DFT results

Calculations on Ti4Bi2SbAs5 (Pm) with BEEF-vdW yield a formation energy from the elements of -0.34 eV per atom.

With r2SCAN+rVV10, we obtain for TlInSiS<sub>4</sub> (Pnma) a formation energy from the elements of -0.73 eV per atom.

With GGA-PBEsol, we obtain for Sr<sub>2</sub>ScNbO<sub>6</sub> (C2/m) a formation energy from the elements of -3.22 eV per atom.

Calculations on Ag<sub>3</sub>SF<sub>6</sub> (Cmc2<sub>1</sub>) with r2SCAN+rVV10 yield a formation energy from the elements of -1.28 eV per atom.

Calculations on lithium niobite (LiNbO<sub>2</sub>) with r²SCAN yield a formation energy from the elements of -2.55 eV per atom.

With r2SCAN+D4, we obtain for SnGeS<sub>3</sub> (P2<sub>1</sub>/c) a formation energy from the elements of -0.46 eV per atom.

With r²SCAN, we obtain for Fr2AmO4 (I4/mmm) a formation energy from the elements of -2.06 eV per atom.

Measurements on NaNbO3 (Pbcm) find a formation enthalpy of -1315.9 kJ/mol (298 K). Calculations on P-phase NaNbO<sub>3</sub> with GGA-PBE yield a formation energy from the elements of -2.50 eV per atom.

Calculations on Cu<sub>3</sub>AlO<sub>6</sub> (Pmma) with r²SCAN yield a formation energy from the elements of -1.23 eV per atom.

Calculations on Zr<sub>3</sub>VP<sub>4</sub> (P3m1) with GGA-PBEsol yield a formation energy from the elements of -1.28 eV per atom.

Calculations on VNi8 (I4/mmm) with r²SCAN yield a formation energy from the elements of -0.09 eV per atom.

With GGA-PBEsol, we obtain for Sc6SiTe4S (C2/m) a formation energy from the elements of -1.27 eV per atom.

With r2SCAN+rVV10, we obtain for Ag2In2Te3Se (P-4) (no spin) a formation energy from the elements of -0.36 eV per atom.

With PET-OMat-S (machine-learned potential), we obtain for W<sub>4</sub>Ni (I4/m) a formation energy from the elements of 0.20 eV per atom.

Calculations on ilmenite-type AgSbO<sub>3</sub> (spin-restricted) with r²SCAN yield a formation energy from the elements of -1.13 eV per atom.

With r²SCAN, we obtain for Ca<sub>3</sub>C<sub>3</sub>S (P1) a formation energy from the elements of -0.81 eV per atom.

Calculations on Ag<sub>2</sub>HgSnSe<sub>2</sub>S<sub>2</sub> (C2) with r2SCAN+rVV10 yield a formation energy from the elements of -0.28 eV per atom.

Calculations on NiPd5C2 (C2) with HSE06 yield a formation energy from the elements of 0.10 eV per atom.

With r²SCAN, we obtain for La<sub>2</sub>PtP<sub>2</sub> (Pnma) a formation energy from the elements of -1.55 eV per atom.

With HSE06, we obtain for AgAlSi<sub>2</sub>As<sub>4</sub> (I-4) a formation energy from the elements of -0.18 eV per atom.

With r²SCAN, we obtain for Li<sub>2</sub>BaSi (Pmmn) a formation energy from the elements of -0.34 eV per atom.

Calculations on NaIn(SeO<sub>4</sub>)<sub>2</sub> (C2/m) with r²SCAN yield a formation energy from the elements of -1.18 eV per atom.

With r2SCAN+U, we obtain for CrV2O6 (P-1) a formation energy from the elements of -2.34 eV per atom.

With HSE06+D3(BJ), we obtain for Sb<sub>3</sub>Te<sub>4</sub> (R-3m) (remark: doubtful: it includes the strain energy of another functional's geometry) a formation energy from the elements of -0.03 eV per atom.

With GGA-PBEsol, we obtain for GaRhF<sub>6</sub> (R-3) a formation energy from the elements of -2.04 eV per atom.

With r2SCAN+U, we obtain for MnV(P2O7)2 (P1) a formation energy from the elements of -2.34 eV per atom.

With r²SCAN, we obtain for BeCdSi2P4 (I-4) a formation energy from the elements of -0.32 eV per atom.

Calculations on Ca<sub>2</sub>YTe<sub>3</sub> (P-3m1) with r²SCAN yield a formation energy from the elements of -1.79 eV per atom.

With BLYP, we obtain for IrPtSi (F-43m) a formation energy from the elements of -0.53 eV per atom.

Calculations on Ga<sub>5</sub>Si (P-62m) with rev-vdW-DF2 yield a formation energy from the elements of 0.16 eV per atom.

With r²SCAN, we obtain for Ba<sub>2</sub>Zn<sub>3</sub>S<sub>5</sub> (Cmmm) a formation energy from the elements of -1.26 eV per atom.

Calculations on Ti2Mn2Ni2GaAl (P-4m2) with r²SCAN yield a formation energy from the elements of -0.36 eV per atom.